First-principles data

Rb₄YbI₆ (R-3c, rhombohedral) was studied in r2SCAN+rVV10, where its hull distance equals 0.0 meV atom⁻¹, its cohesive energy equals 3.03 eV/atom, its density equals 4.32 g/cm^3 and its E_form (SOC) equals -1.708 eV/atom.

CrPtF6 (P-1) was studied in SevenNet-0 (machine-learned potential) (remark: doubtful), where its incompressibility equals 37 GPa.

TbNiIn (P-62m) was studied in r2SCAN meta-GGA, where its Tb phonon band center equals 94 1/cm, its Ni phonon band center equals 136 1/cm and its In phonon band center equals 117 1/cm.

F-43m ZnS(110) on R-3m La2GeI2(0001) was studied in r2SCAN+rVV10, where its work of separation equals 0.208 J/m², its shortest interfacial contact distance equals 3.55 Å and its interface dipole equals 0.276 eV.

Within r2SCAN meta-GGA, Mn₃Ru₄Ga (Pmmm, orthorhombic) is found to have a magnetic polarization J of 0.37 T and a DOS spin polarization at EF of 11 %.

Within r2SCAN meta-GGA, Y₅Zn₂Se₂ (Cmce, orthorhombic) is found to have an Y 4d PDOS at EF (states/eV/Y atom) of 1.05, a Zn 3d PDOS at EF (states/eV/Zn atom) of 0.022 and a Se 4p PDOS at EF (states/eV/Se atom) of 0.042.

Within r2SCAN meta-GGA, monoclinic K₃Fe(CN)₆ (remark: without LO-TO splitting) is found to have an ω_max(Γ) of 2182 1/cm.

Within r2SCAN meta-GGA, NaOsO3 (R3) is found to have a hull distance of 93 meV atom⁻¹, a cohesive energy of 4.90 eV/atom, a density of 5.09 g/cm^3 and an E_form (SOC) of -1.350 eV/atom.

Hf₃C₂S (P6₃/mmc, hexagonal) was studied in r2SCAN meta-GGA, where its shear modulus G equals 145 GPa, its Young's modulus equals 349 GPa, its Poisson coefficient equals 0.21, its density equals 11.6 g/cm^3, its bulk modulus −V(∂P/∂V) equals 199 GPa and its A^U equals 0.02.

Sr9In4 (I4/m) was studied in r2SCAN meta-GGA, where its EFG Vzz (In) equals -8.27 ×10²¹ V/m², its EFG asymmetry parameter η at the In site equals 0.77, its In quadrupolar coupling magnitude equals 154 MHz and its highest zero-field quadrupole resonance frequency of the In nuclei equals 24.5 MHz.

TiScBr₆ (R-3, rhombohedral) was studied in PET-OMat-S (machine-learned potential), where its C44 equals 24.76 GPa, its Poisson's ratio (Hill) equals 0.151, its longitudinal sound speed in the polycrystalline material equals 3.318 km s⁻¹, its aggregate shear-wave velocity VS equals 2.128 km s⁻¹ and its θD from elastic constants equals 226.2 K.

Experiment gives MoSe2 (P63/mmc) a band gap of 1.1 eV (n-type). Within HSE06+D3(BJ), MoSe₂ (P2₁/m, monoclinic) (-3.6% biaxial strain in the (001) plane, other dimensions held) is found to have a calculated E_gap of 0.00 eV.

Within DFT (PBEsol), Cu₂MgCl₄ (Aem2, orthorhombic) (at 0.5 GPa) is found to have an average electron effective mass of 0.34 m0.

Within PBE0+SOC, Pb₂CdSnSe₄ (R3m, rhombohedral) is found to have a calculated Eg (direct) of 0.826 eV.

Within HSE06 hybrid DFT, GdLuCu₂O₂Te₂ (P4mm, tetragonal) is found to have a calculated minimum direct band gap of 2.05 eV and a calculated band gap with SOC of 1.80 eV.

Within r2SCAN meta-GGA, Ti₂WO₆ (P-31m, trigonal) is found to have a net magnetization of 0.22 Bohr magnetons per atom.

Within r2SCAN meta-GGA, the crystalline Mo₃HfC₄–amorphous HfO₂ interface, with 7 interfacial O atoms per nm² (remark: a learned potential made the glass; this method failed its lab check) is found to have an effective work function of 4.282 eV.

Na₃Ag₂AuF₆ (C2/m, monoclinic) (+1.6% biaxial strain in the (001) plane) was studied in r2SCAN meta-GGA, where its cell parameter a equals 5.707 Å, its lattice parameter b equals 9.864 Å, its lattice parameter c equals 6.783 Å, its density equals 5.391 g/cm^3, its mean nearest-neighbour distance equals 2.091 Å and its min. Ag–1NN distance equals 2.071 Å.

Bi3AlTe6 (Cmc21) was studied in r2SCAN+rVV10, where its volume per atom equals 34.2 Å^3/atom.

Experiment gives GeSe (Pnma) a formation enthalpy of -50.3 kJ/mol, or -0.26066 eV/atom (298.15 K). GeSe (Cmc2₁, orthorhombic) was studied in r2SCAN+D4, where its formation energy from the elements equals -0.18 eV/atom.

LaYbH₂O₄ (Pm, monoclinic) (-2.4% biaxial strain in the (100) plane) was studied in DFT (PBEsol), where its volume per atom equals 11.2 Å^3/atom.

HfPdSi (Pnma, orthorhombic) was studied in r2SCAN meta-GGA, where its solar absorptivity of the opaque material equals 46 %, its luminous transmittance T_lum for a 10 nm thin film equals 21 %, its energy width ΔE of the hyperbolic window equals 0.00 eV and its absorptive part ε2 of the interband dielectric function averaged from 800 to 2500 nm equals 28.

Y₂CoCu (P2₁/m, monoclinic) was studied in r2SCAN meta-GGA, where its formation energy from the elements equals -0.12 eV/atom.

Within r2SCAN+U+rVV10, Fe₂PuCl₈ (C2/m, monoclinic) is found to have a minimum Fe–Cl interatomic distance of 2.17 Å and a minimum Pu–Cl interatomic distance of 2.64 Å.